Calculated properties

Within DFT (r2SCAN), CrMn2Zn in Fm-3m is found to have a cell volume V of 227.7 Å³ and a number of atoms in the cell of 16.
Within MACE-MPA-0 (machine-learned potential), BiNaSO in #109 is found to have a unit cell volume (Z = 4) of 311.6 Å³ and a volume per atom of 19.48 Å³.
CdNaAsO<sub>4</sub> in #62 was studied in DFT (PBE), where its unit-cell volume equals 401.2 Å³, its number of formula units Z equals 4 and its volume per atom equals 14.33 Å³.
Al<sub>3</sub>GaN<sub>4</sub> in #156 was studied in hybrid DFT (HSE06), where its volume of the conventional unit cell equals 84.96 Å³ and its number of atoms in the cell equals 8.
Within DFT (r2SCAN), GaAl<sub>7</sub>P<sub>3</sub>As<sub>4</sub>Sb in #6 is found to have a cell volume of 363.1 Å³ and a number of atoms in the cell of 16.
Within r2SCAN+D3(BJ), W<sub>4</sub>MoAl<sub>2</sub> in #166 is found to have a unit cell volume (hexagonal axes) of 323.3 Å³, a number of atoms in the cell of 21 and a volume per atom of 15.40 Å³.
AlMo in #166 was studied in PET-MAD-S 1.6 (machine-learned potential), where its volume of the conventional unit cell (hexagonal axes) equals 90.69 Å³ and its number of atoms in the cell equals 6.
Within WC, Al<sub>3</sub>CuAg<sub>2</sub> in #156 is found to have a conventional cell volume (6 atoms) of 92.27 Å³.
SnSeTe in #156 was studied in PBE+D3(BJ), where its unit cell volume equals 81.25 Å³, its number of atoms in the cell equals 3 and its volume per atom equals 27.08 Å³.
Ca<sub>2</sub>AsI in #166 was studied in DFT (PBE), where its cell volume (hexagonal axes, Z = 3) equals 380.7 Å³.
Within DFT (r2SCAN), In<sub>6</sub>Pd<sub>4</sub>Ca in #121 is found to have a cell volume of 486.9 Å³ and a number of formula units Z of 2.
Within DFT (PBE), VTaC in #156 is found to have a volume of the unit cell (3 atoms) of 37.35 Å³.
Within r2SCAN+D4, TiOBr<sub>2</sub> in #44 is found to have a volume of the conventional unit cell of 178.6 Å³ and a number of formula units Z of 2.
Within rVV10, Al<sub>2</sub>CuO<sub>4</sub> spinel is found to have a conventional cell volume (Z = 8) of 549.4 Å³.
Cd<sub>2</sub>SSe in #115 was studied in AM05, where its volume of the conventional unit cell equals 107.0 Å³, its number of formula units Z equals 1 and its volume per atom equals 26.74 Å³.
CoNiTe<sub>4</sub> in #10 was studied in r2SCAN+rVV10, where its cell volume equals 136.0 Å³, its number of atoms in the cell equals 6 and its volume per atom equals 22.67 Å³.
inverse perovskite InSc<sub>3</sub>C was studied in DFT (r2SCAN), where its conventional cell volume (Z = 1) equals 93.72 Å³ and its volume per atom equals 18.74 Å³.
Within r2SCAN+U, FeCuF<sub>6</sub> in #148 is found to have a unit-cell volume (hexagonal axes) of 285.6 Å³ and a number of atoms in the cell of 24.
Ba<sub>2</sub>LiSbO in #123 was studied in DFT (PBEsol), where its volume of the conventional unit cell (5 atoms) equals 131.7 Å³.
Within DFT (PBEsol), AuAs in #74 is found to have a unit-cell volume (8 atoms) of 157.9 Å³.
Hg<sub>2</sub>Gd<sub>3</sub>Na<sub>3</sub>O<sub>8</sub> in #12 was studied in DFT (r2SCAN), where its unit cell volume (32 atoms) equals 487.0 Å³.
Within Stillinger-Weber (force field), hexagonal CdS is found to have a cell volume V (Z = 2) of 99.33 Å³ and a volume per atom of 24.83 Å³.
ZnCdS<sub>2</sub> in #33 was studied in DFT (PBEsol), where its volume of the conventional unit cell (16 atoms) equals 348.3 Å³ and its volume per atom equals 21.77 Å³.
Within DFT (PBEsol), PdV<sub>2</sub> in #129 is found to have a cell volume V (Z = 2) of 81.07 Å³ and a volume per atom of 13.51 Å³.
Zn<sub>2</sub>K<sub>3</sub>RbSe<sub>4</sub> in #8 was studied in r2SCAN0+SOC, where its volume of the conventional unit cell equals 600.6 Å³ and its number of formula units Z equals 2.
SnZnF<sub>6</sub> in #225 was studied in DFT (r2SCAN), where its unit cell volume (32 atoms) equals 502.8 Å³ and its volume per atom equals 15.71 Å³.
Within DFT (r2SCAN), Be<sub>2</sub>OsC<sub>6</sub>N<sub>6</sub> in #71 is found to have a volume of the unit cell of 564.0 Å³ and a number of atoms in the cell of 30.
Within DFT (r2SCAN), La2PtGe in P21/m is found to have a conventional cell volume of 214.1 Å³, a number of atoms in the cell of 8 and a volume per atom of 26.76 Å³.
Within DFT (PBE), TaSi2N4 in P63/mmc is found to have a unit cell volume (Z = 2) of 164.5 Å³.
Al<sub>4</sub>In<sub>2</sub>LuY in #123 was studied in MACE-MPA-0 (machine-learned potential), where its volume of the unit cell equals 166.4 Å³ and its number of formula units Z equals 1.
SnThSe in #129 was studied in DFT (PBEsol), where its unit cell volume equals 153.7 Å³, its number of formula units Z equals 2 and its volume per atom equals 25.62 Å³.
Ba3Ge2Sb4 in P21/c was studied in r2SCAN+rVV10, where its unit-cell volume (Z = 4) equals 1311 Å³.